DFT results

Q: What does r2SCAN, quasi-harmonic to first order, at constant pressure, with the electrons' part, if any give for CoIr₄ (space group #87)?
A: The r2SCAN isobaric heat capacity at 300 K is 123.5 J/(mol K).

Task: estimate the GGA-PBEsol result for Ge3HfO8 (space group C2/m).
Answer: lowest Γ-point phonon frequency excluding acoustic modes (imaginary reported as negative) 74.76 cm-1, coefficient of linear expansion at 300 K averaged over the three principal axes 4.188 ppm/°C, thermodynamic Grüneisen parameter γ_th at 300 K 0.948, heat capacity at 300 K under constant pressure 218.0 J/(mol K) and S(298.15 K) 196.2 J/(mol K)

Q: What does PBEsol+DMFT give for MoTaSeTe₃ (space group #156)?
A: The electronic specific-heat coefficient γ is 9.126 mJ/(mol K²).

Task: estimate the r²SCAN result for Ca₃Ni₄B₄N₃ (space group #139).
Answer: formation energy relative to the convex hull 16 meV/atom, cohesive energy 5.45 eV per atom, electronic DOS g(E_F) 0.33 per eV per atom, bare electronic specific heat coefficient γ 10.9 mJ/(mol K²) and mass per unit volume 4.69 g cm⁻³

Task: estimate the r²SCAN result for Pd4CuSn (space group C2/m).
Answer: formation energy relative to the convex hull 45 meV/atom, cohesive energy 4.26 eV per atom, electronic DOS g(E_F) 0.39 per eV per atom, bare electronic specific heat coefficient γ 5.46 mJ/(mol K²), mass per unit volume 11.06 g cm⁻³ and E_form (SOC) -0.325 eV per atom

Task: estimate the r²SCAN result for Eu2PdSi3 (space group P6/mmm).
Answer: formation energy relative to the convex hull 0.0 meV/atom, cohesive energy 4.55 eV per atom, electronic DOS g(E_F) 0.75 per eV per atom, bare electronic specific heat coefficient γ 10.68 mJ/(mol K²) and mass per unit volume 6.40 g cm⁻³

Task: estimate the r²SCAN result for eta-Nb₃Cr₃C.
Answer: isochoric heat capacity C_V at T = 50 K 20.3 J/(mol K), isochoric heat capacity C_V at T = 100 K 74.9 J/(mol K), isochoric heat capacity C_V at T = 200 K 128.1 J/(mol K), isochoric heat capacity C_V at T = 298 K 148.4 J/(mol K), isochoric heat capacity C_V at T = 600 K 166.6 J/(mol K) and isochoric heat capacity C_V at T = 1000 K 171.5 J/(mol K)

Q: What does PBEsol+DMFT give for CaRh₂TlGe (space group #107) (at p = 5 GPa)?
A: The electronic specific-heat coefficient γ is 4.680 mJ/(mol K²).

Q: What does r2SCAN+rVV10 give for a-(HfO₂)₀.₆₈₄(Al₂O₃)₀.₃₁₆ (remark: a learned potential made the glass)?
A: The vibrational entropy S_vib at 300 K is 2.06 k_B per atom and the ZPE is 77.9 meV/atom.

Task: estimate the r²SCAN result for La2IrPd3Ge4 (space group P4mm).
Answer: formation energy relative to the convex hull 4 meV/atom, cohesive energy 5.16 eV per atom, electronic DOS g(E_F) 0.55 per eV per atom, bare electronic specific heat coefficient γ 13.0 mJ/(mol K²), mass per unit volume 9.28 g cm⁻³ and E_form (SOC) -0.881 eV per atom

Q: What does r²SCAN give for Sc2Pd2Zn (space group Immm)?
A: The formation energy relative to the convex hull is 49 meV/atom, the cohesive energy is 4.30 eV per atom, the electronic DOS g(E_F) is 0.63 per eV per atom, the bare electronic specific heat coefficient γ is 7.40 mJ/(mol K²) and the mass per unit volume is 6.80 g cm⁻³.

Task: estimate the r²SCAN result for BaCu3O4 (space group Cmmm).
Answer: phonon entropy at 50 K 19.2 J/(mol K), phonon entropy at 100 K 60.8 J/(mol K), phonon entropy at 200 K 139.2 J/(mol K), phonon entropy at 298 K 200.8 J/(mol K), phonon entropy at 600 K 326.4 J/(mol K) and phonon entropy at 1000 K 424.8 J/(mol K)